Computed values

Crystal  Space group  System  Method  Remark  Result
HgSrO2  R-3m, No. 166  -  r2SCAN  -  Fröhlich polaron constant α of conduction electrons 2.03; electron polaron binding energy 91 meV; electron polaron mass 0.90 m_e; hole Fröhlich parameter α_h 3.28; E_b (hole polaron) 149 meV; polaron effective mass m_p* (holes) 3.8 m_e
CaAu2O6  P42/mnm  -  r2SCAN  -  enthalpy of formation -0.50 eV per atom
amorphous Al2O3–HfO2–Y2O3 (39.4 mol% Al2O3, 54 mol% HfO2, 6.6 mol% Y2O3)  -  -  r²SCAN with HSE06's shift  a learned potential made the glass  theoretical Tauc gap 5.809 eV; index of refraction at 633 nm 1.879
In5NiMg  P4/mmm, No. 123  -  r2SCAN  -  R at λ = 450 nm 75 %; R at λ = 550 nm 77 %; R at λ = 633 nm 77 %; R at λ = 650 nm 76 %
Zn3PtBa  Imma, No. 74  -  r2SCAN  -  ħω_p (intraband, unscreened) 2.78 eV; minimum Drude plasma frequency over polarization directions 2.30 eV; lowest plasmon energy 10.91 eV; solar absorptance of an opaque sample 48 %; visible light transmittance of a 10 nm film 38 %; width of the hyperbolic region 0.00 eV
CuK3P2S7  P21/c, No. 14  -  r²SCAN+rVV10  -  atomic volume 24.6 Å^3/atom
Cu6Pd12Fe  R-3, No. 148  -  r2SCAN  -  site-resolved magnetic moment (Fe) 3.59 μB
Ge(100)/Ca4Sb2O(001), lattice match 2  -  -  r²SCAN+rVV10 with HSE06 band edges  -  valence band discontinuity ΔE_v (positive if higher in Ge) 0.549 eV; conduction band discontinuity ΔE_c (positive if higher in Ge) -0.145 eV
In2Ga2B2AsSb5  Pmm2, No. 25  at 3 GPa  SCAN  -  average DOS within approximately ±0.4 eV of the Fermi level 0.048 states/eV per atom
ordered Sc0.25Al0.75N  Cm, No. 8  -  G0W0@r²SCAN  -  theoretical E_g^QP (G₀W₀) 5.43 eV
ZnZr3Hf2  P4/mmm, No. 123  -  r2SCAN  -  Hf 5d PDOS at E_F (states/eV/Hf atom) 0.97; Zr 4d PDOS at E_F (states/eV/Zr atom) 1.32; Zn 3d PDOS at E_F (states/eV/Zn atom) 0.016
Rh3Ge2  P-3m1, No. 164  -  r2SCAN  -  electric field gradient V_zz at Ge 5.73 ×10²¹ V/m²; Ge quadrupolar asymmetry parameter η_Q 0.00; Ge NQCC (absolute value) 27.1 MHz; highest ν_NQR(Ge) 4.52 MHz
K2SeCl2Br4  I4/m  -  r2SCAN  -  enthalpy of formation -1.18 eV per atom
SnCuBiSe3  P21/m, No. 11  -  r²SCAN+rVV10  -  theoretical minimum direct energy gap 0.87 eV; theoretical band gap with SOC 0.37 eV
C14H26CoO6  P-1  -  r²SCAN+rVV10  -  paramagnetic Curie–Weiss temperature -0.69 K
FrHCl6  C2/m  -  r²SCAN+rVV10 shifted to the HSE06 gap  -  theoretical absorption onset energy minus bandgap 0.05 eV; direct-transition absorption onset at α = 10 × 10⁴ cm⁻¹ 3.91 eV; α at 589 nm (direct transitions only) 0.00 per μm; photovoltaic efficiency limit of a 0.5 μm film from direct optical transitions 0.2 %
Zn2Na2Se3  C2/c, No. 15  -  r²SCAN+rVV10  -  theoretical electronic band gap 2.14 eV
ordered MgSe0.2S0.8  I4/m, No. 87  -  r²SCAN+rVV10  -  mass density 3.03 g/cc; energy relative to competing phases 9 meV/atom; E_coh per atom 4.05 eV per atom
FeMoP  Pnma, No. 62  -  BEEF-vdW  -  enthalpy of formation -0.55 eV per atom
Pt2AgSi4  R-3m  -  r2SCAN  -  atomic volume 16.9 Å^3/atom
SrGeV2O8  P-3, No. 147  -  r2SCAN  -  CBM effective mass 4.00 m_e
Ti2Nb3W5Si8N22  P-6m2  -  r²SCAN, from the optical spectrum  -  Drude plasma frequency 1.64 eV
NaC9H7O7  P-1, No. 2  -1.5% uniaxial strain along [001], other dimensions held  PBEsol  doubtful: the cell isn't fully relaxed  ε_s 4.9
Sn2Nb4Ta5  P-1, No. 2  -  r2SCAN  -  tin 5p occupation number per atom 2.8; centre of gravity of the occupied Sn 5p states with respect to the Fermi energy -3.66 eV